Task: estimate the hybrid DFT (HSE06) result for BePbZnCdS4 (I-4).
Answer: unit-cell volume 356.0 Å³ and number of formula units Z 2

Q: What does HISS give for MoZn₂Al (P4/mmm)?
A: The cell volume is 56.81 Å³ and the number of atoms in the cell is 4.

Q: What does PET-OMat-S (machine-learned potential) give for Ti₅Zn₄Al (P4/mmm)?
A: The unit cell volume (10 atoms) is 156.8 Å³.

Q: What does DFT (PBEsol) give for BaSrHf₂O₆ (R3)?
A: The volume of the unit cell (hexagonal axes) is 454.5 Å³, the number of formula units Z is 3 and the volume per atom is 15.15 Å³.

Task: estimate the r2SCAN+rVV10 result for SbBS (R3̄m).
Answer: volume of the conventional unit cell (hexagonal axes) 318.1 Å³ and number of formula units Z 6

Task: estimate the DFT (r2SCAN) result for AsHS₂ (Cc).
Answer: volume of the conventional unit cell 353.4 Å³ and number of formula units Z 4

Task: estimate the r2SCAN+rVV10 result for CsPb₂InSe₄ (Cmcm).
Answer: unit-cell volume 1038 Å³ and number of atoms in the cell 32

Task: estimate the DFT (PBEsol) result for MgScTi (P4/nmm).
Answer: unit cell volume (Z = 2) 122.8 Å³ and volume per atom 20.47 Å³